DFT results

When the (01-2) surface of Y4Zr3O12 (space group P-1) (ending in 3 O over O, from the bulk band edges) is calculated with r²SCAN, the CBM depth below vacuum is 1.9 eV.

When the fluorine–vacancy complex (F_{Te}–v_{Cd}) in cubic CdTe is calculated with HSE, the association energy (p-type limit, EF = Ev, positive if bound) is 0.69 eV, the association energy (EF = Ev + Eg/2, positive if bound) is 1.10 eV, the association energy (n-type limit, EF = Ec, positive if bound) is 1.01 eV and the association energy (neutral pair from neutral constituents, positive if bound) is 1.72 eV.

When PbS₂ (space group P3̄m1) is calculated with r2SCAN+rVV10, the magnetic moment per atom is 0.0 μB per atom.

When IrLaCa₃ (space group C2/m) is calculated with r²SCAN, the D_calc is 4.32 g/cm³, the cohesive energy Ec is 3.80 eV per atom and the density of states at the Fermi energy is 0.82 per eV per atom.

When ZnMnRbH₆ (space group P6̄m2) is calculated with r²SCAN, the E_form is -0.1 eV per atom.

We ran r2SCAN+U on TiSc₂MnO₆ (space group P2₁/c) and found that its me* is 4.00 m0.

When Pt₄AgNi₂ (space group Imm2) is calculated with GGA-PBEsol, the magnetic moment per atom is 0.3 μB per atom.

We ran r²SCAN on MoV₈(100) (space group I4/mmm) (d_slab = 8.9 Å) and found that its surface energy per unit area is 2.7 J m⁻².

We ran r²SCAN on CuYSrSeS₂ (space group Cmcm) and found that its wavenumber of the highest-lying longitudinal polar phonon is 305 cm^-1.

When Rb₃Se₂H(102) (space group P2₁/c) is calculated with r2SCAN+rVV10, the surface energy per unit area is 0.3 J m⁻².

We ran SevenNet-l3i5 (machine-learned potential) on Zn₁₂Mn (space group Im3̄) and found that its wavenumber of the lowest-lying optical phonon at the Brillouin zone centre (negative if imaginary) is 47.68 cm^-1.

When YSc2N (space group R-3m) is calculated with GGA-PBEsol, the elastic constant C13 is 27.87 GPa, the elastic constant C33 is 134.7 GPa, the elastic constant C44 is 20.51 GPa, the intraband plasma frequency ωp (isotropic average) is 2.512 eV, the basal-plane Drude plasma energy ħω_p is 2.653 eV and the Drude plasma frequency for light polarized along c is 2.204 eV.

When electrons as charge carriers in PdK₂Se₂ (space group Immm) is calculated with r2SCAN with spin–orbit coupling (remark: The undoped crystal's own electrons and holes change the coefficient by 10 μV/K or more up to 10¹⁸ per cm³ at 900 K, and the second set's often at heavier doping and lower temperature too. Those values hang on the gap, and on giving electrons and holes the same relaxation time. r2SCAN usually makes a gap too narrow. HSE06 gives these bands a gap of 1.62 eV), the peak thermoelectric power factor per relaxation time at 300 K is 24 ×10¹⁰ W/(m K² s), the peak thermoelectric power factor per relaxation time at 600 K is 47 ×10¹⁰ W/(m K² s) and the peak thermoelectric power factor per relaxation time at 900 K is 68 ×10¹⁰ W/(m K² s).

When Bi₂Ba₃Na₃As (space group P6̄2m) is calculated with HSE, the theoretical minimum direct energy gap is 0.89 eV, the theoretical fundamental gap including spin–orbit effects is 0.59 eV and the theoretical direct gap Eg,dir with spin-orbit coupling included is 0.59 eV.

We ran HSE on 4H-SiC (-1.5% (112̄0) biaxial strain, out-of-plane dimension fixed) and found that its theoretical minimum direct band gap is 4.417 eV. As measured, unstrained SiC (3C, F-43m) has a smallest direct gap of 6.0 eV (298 K).

We ran r²SCAN on antiperovskite AlSm₃C and found that its solar absorptance at zero transmittance is 51 %, its VLT (10 nm film) is 24 % and its absorptive part ε2 of the interband dielectric function averaged from 800 to 2500 nm is 22.

We ran r2SCAN+rVV10 on amorphous bismuth titanium niobium oxide (Ti/(Bi+Ti+Nb) = 0.31, Nb/(Bi+Ti+Nb) = 0.2) (remark: a learned potential made the glass) and found that its minimum thermal conductivity at 300 K (Cahill-Pohl model) is 0.70 W/(m K), its κ_min (Cahill-Pohl, high-T limit) is 0.74 W/(m K), its compressional wave velocity is 3.79 km/s and its transverse elastic wave velocity is 2.03 km/s.

We ran r²SCAN on the (0001) surface of MgHfO3 (space group R-3) (on: anion) and found that its ΔE_H* (anion site) is 1.86 eV.

When Rh₃ZrB(100) (space group Pm3̄m) (outermost layer ZrRh, subsurface Rh₂B) is calculated with r²SCAN, the work function is 4.3 eV.

When electrons as charge carriers in Ag₂BaO₄ (space group I4₁/a) is calculated with r2SCAN with spin–orbit coupling (remark: The undoped crystal's own electrons and holes change the coefficient by 10 μV/K or more up to 10¹⁹ per cm³ at 900 K, and the second set's often at heavier doping and lower temperature too. Those values hang on the gap, and on giving electrons and holes the same relaxation time. r2SCAN usually makes a gap too narrow; The electrons are so heavy that they may hop rather than move in bands, which the calculation assumes), the peak thermoelectric power factor per relaxation time at 300 K is 8.6 ×10¹⁰ W/(m K² s), the peak thermoelectric power factor per relaxation time at 600 K is 11 ×10¹⁰ W/(m K² s) and the peak thermoelectric power factor per relaxation time at 900 K is 14 ×10¹⁰ W/(m K² s).

We ran r²SCAN on Fe2Co (space group P4/mmm) and found that its magnetic moment per atom is 2.4 μB per atom.

We ran r²SCAN on Cu₃Si (space group Pm3̄m) (remark: without LO-TO splitting) and found that its highest Γ-point phonon frequency is 283 cm^-1.

When Tc₆Rb₄S₁₃ (space group C2/c) is calculated with r²SCAN, the electron DOS effective mass is 22 m0, the effective conduction band density of states (300 K) is 2.5e+21 per cm³, the splitting between the lowest and second-lowest conduction bands is 0.00 eV, the hole eff. mass is 2.4 m0, the hole DOS effective mass is 2.9 m0 and the NV (300 K) is 1.3e+20 per cm³.

When SnPd₄Y (space group C2/m) is calculated with r²SCAN, the reflectivity (450 nm) is 45 %, the reflectivity (550 nm) is 51 %, the reflectivity (633 nm) is 55 % and the reflectivity (650 nm) is 55 %.